Compound; Symmetry; Case; Theory; Result
orthorhombic BaHgSnS4; No. 40; -; r²SCAN+rVV10; CBM effective mass 0.35 m₀
Co3NiIn12; Amm2; at 6 GPa; AM05; density of states within about 0.4 eV of the Fermi energy 0.410 states/eV per atom
cubic Co7Al; No. 225; uniaxial strain ε = +1.5% along [001]; MEAM (force field); wavenumber of the lowest-lying optical phonon at the Brillouin zone centre (negative if imaginary) -67.13 cm^-1
La4ZnSn8; Pmm2; -; DFT (r2SCAN); "electric field gradient V_zz at Zn -0.44 ×10²¹ V/m²; asymmetry parameter η of the Zn EFG tensor 0.63; absolute value of the nuclear quadrupole coupling constant of zinc 1.28 MHz; highest Zn NQR frequency 0.361 MHz"